Computed values

Calculations on CuP₂PdV [Pccm] with a learned potential, on a structure that the potential relaxed and DFT didn't yield a MLIP-relaxed volume (no DFT relaxation) of 17.12 Å³/atom, an E_f (MLIP energy and geometry, not DFT-relaxed) of -0.282 eV per atom and an energy relative to competing phases from a machine-learning potential, on a geometry optimized with the potential but not with DFT of 260 meV/atom. With a learned potential, on a structure that the potential relaxed and DFT didn't, we obtain for Ga₂NiTe₄Zn [I4̄] a MLIP-relaxed volume (no DFT relaxation) of 26.93 Å³/atom, an E_f (MLIP energy and geometry, not DFT-relaxed) of -0.338 eV per atom and an energy relative to competing phases from a machine-learning potential, on a geometry optimized with the potential but not with DFT of 126 meV/atom. With a learned potential, on a structure that the potential relaxed and DFT didn't, we obtain for Ag₂PdPtS₄ [Pmma] a MLIP-relaxed volume (no DFT relaxation) of 19.90 Å³/atom, an E_f (MLIP energy and geometry, not DFT-relaxed) of -0.235 eV per atom and an energy relative to competing phases from a machine-learning potential, on a geometry optimized with the potential but not with DFT of 50 meV/atom. Calculations on Al₄AuMg [Cmcm] with a learned potential, on a structure that the potential relaxed and DFT didn't yield a MLIP-relaxed volume (no DFT relaxation) of 18.03 Å³/atom, an E_f (MLIP energy and geometry, not DFT-relaxed) of -0.179 eV per atom and an energy relative to competing phases from a machine-learning potential, on a geometry optimized with the potential but not with DFT of 78 meV/atom. Calculations on C₂MoY₂ [P3̄m1] with a learned potential, on a structure that the potential relaxed and DFT didn't yield a MLIP-relaxed volume (no DFT relaxation) of 16.08 Å³/atom, an E_f (MLIP energy and geometry, not DFT-relaxed) of -0.267 eV per atom and an energy relative to competing phases from a machine-learning potential, on a geometry optimized with the potential but not with DFT of 162 meV/atom.